monoclinic Ti2Fe3Pt4 (C2/m) | DFT-r2SCAN | Ti 3d partial density of states at the Fermi level per eV per Ti atom: 0.82 | Fe 3d partial density of states at the Fermi level per eV per Fe atom: 0.63 | Pt 5d partial density of states at the Fermi level per eV per Pt atom: 0.22
tetragonal SrPd2Zn2 (I4/mmm) | DFT-r2SCAN | Sr 4d partial density of states at the Fermi level per eV per Sr atom: 0.39 | Pd 4d partial density of states at the Fermi level per eV per Pd atom: 0.11 | Zn 3d partial density of states at the Fermi level per eV per Zn atom: 0.005
hexagonal ErRhSn (P-62m) | DFT-r2SCAN | Er 5d partial density of states at the Fermi level per eV per Er atom: 0.48 | Rh 4d partial density of states at the Fermi level per eV per Rh atom: 0.48 | Sn 5s partial density of states at the Fermi level per eV per Sn atom: 0.015 | Sn 5p partial density of states at the Fermi level per eV per Sn atom: 0.52
hexagonal Ti6FeS2 (P-62m) | DFT-r2SCAN | Ti 3d partial density of states at the Fermi level per eV per Ti atom: 0.82 | Fe 3d partial density of states at the Fermi level per eV per Fe atom: 0.60 | S 3p partial density of states at the Fermi level per eV per S atom: 0.035
La2ZnO2 (I4/mmm) | DFT-r2SCAN | La 5d partial density of states at the Fermi level per eV per La atom: 0.61 | La 4f partial density of states at the Fermi level per eV per La atom: 0.14 | Zn 3d partial density of states at the Fermi level per eV per Zn atom: 0.003 | O 2p partial density of states at the Fermi level per eV per O atom: 0.085
tetragonal SmSbTe (P4/nmm) | r²SCAN+rVV10 | Sm 5d partial density of states at the Fermi level per eV per Sm atom: 0.060 | Sb 5s partial density of states at the Fermi level per eV per Sb atom: 0.026 | Sb 5p partial density of states at the Fermi level per eV per Sb atom: 0.18 | Te 5s partial density of states at the Fermi level per eV per Te atom: 0.006 | Te 5p partial density of states at the Fermi level per eV per Te atom: 0.27
cubic YbFe4Sb12 (Im-3) | DFT-r2SCAN | Yb 5d partial density of states at the Fermi level per eV per Yb atom: 0.19 | Yb 4f partial density of states at the Fermi level per eV per Yb atom: 0.68 | Fe 3d partial density of states at the Fermi level per eV per Fe atom: 0.59 | Sb 5s partial density of states at the Fermi level per eV per Sb atom: 0.020 | Sb 5p partial density of states at the Fermi level per eV per Sb atom: 0.15
tetragonal Ca2MgIr4P3 (P-4m2) | DFT-r2SCAN | Ca 3d partial density of states at the Fermi level per eV per Ca atom: 0.23 | Ir 5d partial density of states at the Fermi level per eV per Ir atom: 0.36 | P 3p partial density of states at the Fermi level per eV per P atom: 0.30
Ca3Ni7Cu2 (R-3m) | DFT-r2SCAN | Ca 3d partial density of states at the Fermi level per eV per Ca atom: 0.16 | Ni 3d partial density of states at the Fermi level per eV per Ni atom: 0.88 | Cu 3d partial density of states at the Fermi level per eV per Cu atom: 0.14
tetragonal CaMg2 (I4/mmm) | DFT-r2SCAN | Ca 3d partial density of states at the Fermi level per eV per Ca atom: 0.61
tetragonal RhIrGa4 (I41/amd) | DFT-r2SCAN | Rh 4d partial density of states at the Fermi level per eV per Rh atom: 0.55 | Ir 5d partial density of states at the Fermi level per eV per Ir atom: 0.54 | Ga 4s partial density of states at the Fermi level per eV per Ga atom: 0.053 | Ga 4p partial density of states at the Fermi level per eV per Ga atom: 0.33
hexagonal ZrIrSi (P-62m) | DFT-r2SCAN | Zr 4d partial density of states at the Fermi level per eV per Zr atom: 0.72 | Ir 5d partial density of states at the Fermi level per eV per Ir atom: 0.39 | Si 3p partial density of states at the Fermi level per eV per Si atom: 0.15
cubic Co5PdSe8 (F-43m) | DFT-r2SCAN | Co 3d partial density of states at the Fermi level per eV per Co atom: 0.43 | Pd 4d partial density of states at the Fermi level per eV per Pd atom: 0.62 | Se 4p partial density of states at the Fermi level per eV per Se atom: 0.30
tetragonal Mg2AgGa (P4/mmm) | DFT-r2SCAN | Ag 4d partial density of states at the Fermi level per eV per Ag atom: 0.033 | Ga 4s partial density of states at the Fermi level per eV per Ga atom: 0.12 | Ga 4p partial density of states at the Fermi level per eV per Ga atom: 0.48
Sc3MnNi8 (R3m) | DFT-r2SCAN | Sc 3d partial density of states at the Fermi level per eV per Sc atom: 0.38 | Mn 3d partial density of states at the Fermi level per eV per Mn atom: 0.27 | Ni 3d partial density of states at the Fermi level per eV per Ni atom: 0.55
monoclinic Rb8Ru3O8 (C2/m) | r²SCAN+rVV10 | Ru 4d partial density of states at the Fermi level per eV per Ru atom: 2.11 | O 2p partial density of states at the Fermi level per eV per O atom: 0.46
triclinic Ni4Pt5 (P1) | DFT-r2SCAN | Ni 3d partial density of states at the Fermi level per eV per Ni atom: 0.78 | Pt 5d partial density of states at the Fermi level per eV per Pt atom: 0.61
trigonal Ti3CrGa2C2 (P3m1) | DFT-r2SCAN | Ti 3d partial density of states at the Fermi level per eV per Ti atom: 0.50 | Cr 3d partial density of states at the Fermi level per eV per Cr atom: 0.70 | Ga 4s partial density of states at the Fermi level per eV per Ga atom: 0.016 | Ga 4p partial density of states at the Fermi level per eV per Ga atom: 0.13 | C 2p partial density of states at the Fermi level per eV per C atom: 0.034
orthorhombic ScTi5Rh6 (Cmmm) | DFT-r2SCAN | Sc 3d partial density of states at the Fermi level per eV per Sc atom: 0.38 | Ti 3d partial density of states at the Fermi level per eV per Ti atom: 0.84 | Rh 4d partial density of states at the Fermi level per eV per Rh atom: 0.36
rhombohedral Pd3VTe4 (R3m) | r²SCAN+rVV10 | Pd 4d partial density of states at the Fermi level per eV per Pd atom: 0.33 | V 3d partial density of states at the Fermi level per eV per V atom: 0.69 | Te 5s partial density of states at the Fermi level per eV per Te atom: 0.007 | Te 5p partial density of states at the Fermi level per eV per Te atom: 0.39
orthorhombic Pd3Au13 (Amm2) | DFT-r2SCAN | Pd 4d partial density of states at the Fermi level per eV per Pd atom: 0.32 | Au 5d partial density of states at the Fermi level per eV per Au atom: 0.099
orthorhombic Sr3Pd2Au2Ge4 (Immm) | DFT-r2SCAN | Sr 4d partial density of states at the Fermi level per eV per Sr atom: 0.50 | Pd 4d partial density of states at the Fermi level per eV per Pd atom: 0.37 | Au 5d partial density of states at the Fermi level per eV per Au atom: 0.088 | Ge 4s partial density of states at the Fermi level per eV per Ge atom: 0.041 | Ge 4p partial density of states at the Fermi level per eV per Ge atom: 0.60
orthorhombic Ba7Ge6 (Pnma) | DFT-r2SCAN | Ba 5d partial density of states at the Fermi level per eV per Ba atom: 0.44 | Ge 4s partial density of states at the Fermi level per eV per Ge atom: 0.011 | Ge 4p partial density of states at the Fermi level per eV per Ge atom: 0.66
orthorhombic Ba2PdAu3 (Pmm2) | DFT-r2SCAN | Ba 5d partial density of states at the Fermi level per eV per Ba atom: 0.38 | Pd 4d partial density of states at the Fermi level per eV per Pd atom: 0.21 | Au 5d partial density of states at the Fermi level per eV per Au atom: 0.058
orthorhombic YNb2Ru5B2 (Cmmm) | DFT-r2SCAN | Y 4d partial density of states at the Fermi level per eV per Y atom: 0.19 | Nb 4d partial density of states at the Fermi level per eV per Nb atom: 0.50 | Ru 4d partial density of states at the Fermi level per eV per Ru atom: 0.32 | B 2p partial density of states at the Fermi level per eV per B atom: 0.13
tetragonal MgNbIr2 (I4/mmm) | DFT-r2SCAN | Nb 4d partial density of states at the Fermi level per eV per Nb atom: 0.39 | Ir 5d partial density of states at the Fermi level per eV per Ir atom: 0.21
tetragonal Ca2Ni4GaGe3 (P-4m2) | DFT-r2SCAN | Ca 3d partial density of states at the Fermi level per eV per Ca atom: 0.40 | Ni 3d partial density of states at the Fermi level per eV per Ni atom: 0.64 | Ga 4s partial density of states at the Fermi level per eV per Ga atom: 0.045 | Ga 4p partial density of states at the Fermi level per eV per Ga atom: 0.46 | Ge 4s partial density of states at the Fermi level per eV per Ge atom: 0.041 | Ge 4p partial density of states at the Fermi level per eV per Ge atom: 0.47
tetragonal Cu2AsTe4 (P-42m) | r²SCAN+rVV10 | Cu 3d partial density of states at the Fermi level per eV per Cu atom: 0.31 | As 4s partial density of states at the Fermi level per eV per As atom: 0.074 | As 4p partial density of states at the Fermi level per eV per As atom: 0.15 | Te 5s partial density of states at the Fermi level per eV per Te atom: 0.014 | Te 5p partial density of states at the Fermi level per eV per Te atom: 0.73
hexagonal Mg4RhPtSi2 (P-6m2) | DFT-r2SCAN | Rh 4d partial density of states at the Fermi level per eV per Rh atom: 0.21 | Pt 5d partial density of states at the Fermi level per eV per Pt atom: 0.12 | Si 3p partial density of states at the Fermi level per eV per Si atom: 0.28
monoclinic Ni2HfSe3 (P21/m) | r²SCAN+rVV10 | Ni 3d partial density of states at the Fermi level per eV per Ni atom: 0.95 | Hf 5d partial density of states at the Fermi level per eV per Hf atom: 0.24 | Se 4p partial density of states at the Fermi level per eV per Se atom: 0.29
orthorhombic TiCr5 (Cmmm) | DFT-r2SCAN | Ti 3d partial density of states at the Fermi level per eV per Ti atom: 1.09 | Cr 3d partial density of states at the Fermi level per eV per Cr atom: 0.27
monoclinic Cr2N (P21/c) | DFT-r2SCAN | Cr 3d partial density of states at the Fermi level per eV per Cr atom: 0.21 | N 2p partial density of states at the Fermi level per eV per N atom: 0.035